| Compound | Space group | Functional | Remark | Result |
|---|---|---|---|---|
| InSbTe2 | #160 | r2SCAN | - | volume of the unit cell (hexagonal axes, Z = 3) 407.8 Å³; volume per atom 33.98 Å³ |
| calcium copper rhodium oxide (Ca5Cu2Rh2O12) | #1 | r2SCAN | - | volume of the unit cell 265.4 Å³; number of atoms in the cell 21; volume per atom 12.64 Å³ |
| tin oxide (SnO2) | #137 | LAK | - | volume of the unit cell (Z = 2) 70.48 Å³ |
| BaCoPdAs2 | I-4m2 | MACE-MPA-0 (machine-learned potential) | not the ground state | volume of the unit cell 217.5 Å³; number of formula units Z 2 |
| cesium potassium rubidium telluride (Cs2KRbTe6) | #8 | optPBE-vdW | - | volume of the unit cell 872.3 Å³; number of atoms in the cell 20; volume per atom 43.61 Å³ |
| ZnTa2Se6 | P42/mnm | r2SCAN | - | volume of the unit cell (Z = 2) 423.7 Å³ |
| V3MnRu2 intermetallic | #123 | r2SCAN | - | volume of the unit cell (6 atoms) 79.74 Å³; volume per atom 13.29 Å³ |
| barium titanium arsenide (BaTiAs2) | #194 | r2SCAN | - | volume of the unit cell 197.2 Å³; number of formula units Z 2 |
| In4Sn intermetallic | #166 | r2SCAN+rVV10 | - | volume of the unit cell (hexagonal axes, 15 atoms) 390.5 Å³ |
| 3R-TaSe2 | R3m | HSE06+D3(BJ) | - | volume of the unit cell (hexagonal axes, 9 atoms) 183.9 Å³; volume per atom 20.43 Å³ |
| SnGe7Si2 | #160 | PBE | - | volume of the unit cell (hexagonal axes) 726.9 Å³; number of formula units Z 3 |
| Au4Ag2In3 intermetallic | #12 | TM | doubtful: it relaxed to a cell whose proportions differ from the given one's by over 8% | volume of the unit cell 337.7 Å³; number of atoms in the cell 18 |
| CaZrSiO5 | C2/c | r2SCAN | - | volume of the unit cell 409.6 Å³; number of formula units Z 4 |
| Bi4SSeTe4 | #6 | LDA | - | volume of the unit cell 304.5 Å³; number of formula units Z 1; volume per atom 30.45 Å³ |
| Sc3Cd2In intermetallic | #123 | PET-OMat-S (machine-learned potential) | - | volume of the unit cell (Z = 1) 134.4 Å³ |
| Cs2MoCl6 | I4/mmm | r2SCAN+U+rVV10 | - | volume of the unit cell 531.0 Å³; number of formula units Z 2 |
| WMoP2Br2 | #187 | rev-vdW-DF2 | - | volume of the unit cell 111.7 Å³; number of formula units Z 1 |
| SbTeBr | #156 | rev-vdW-DF2 | - | volume of the unit cell 99.01 Å³; number of formula units Z 1; volume per atom 33.00 Å³ |
| tantalum germanide (TaGe) | #216 | PET-OMat-S (machine-learned potential) | - | volume of the unit cell (Z = 4) 199.5 Å³ |
| CsRh2Sb2 | I4/mmm | r2SCAN | - | volume of the unit cell (10 atoms) 280.8 Å³ |
| indium antimonide (InSb) | #136 | PBEsol | - | volume of the unit cell 293.6 Å³; number of formula units Z 4 |
| scandium nickel silicide (ScNiSi3) | #65 | r2SCAN | - | volume of the unit cell (20 atoms) 301.7 Å³ |
| RhPt intermetallic | #221 | TPSS | - | volume of the unit cell 29.74 Å³; number of formula units Z 1 |
| Cd2Zn2SiGeS8 | #12 | PET-MAD-S 1.6+D3(BJ) (machine-learned potential) | - | volume of the unit cell 545.6 Å³; number of formula units Z 2; volume per atom 19.49 Å³ |